compound  symmetry  theory  remark  cell volume per atom [A^3/atom]
CuNiF4  Pc, monoclinic  r2SCAN+U  -  11.1
Ba3MgSi2  Ibam  r2SCAN  -  34.7
C12H8AgN5S3  C2  rVV10  doubtful: it relaxed to a cell whose proportions differ from the given one's by over 8%  12.7
ordered Ba0.5Sr0.5HgSb  P-3m1, trigonal  PET-OMAD-S (machine-learned potential)  -  30.8
La3Zr2TaN6  C2/m, monoclinic  r2SCAN  -  14.2
CsK2TaTe4  Pnma  r2SCAN+rVV10  -  40.8
ZrTi2Pt3GeSi2  Cm, monoclinic  HSE12s  -  17.5
In2Al2N3P  Pmm2, orthorhombic  PBEsol  -  14.8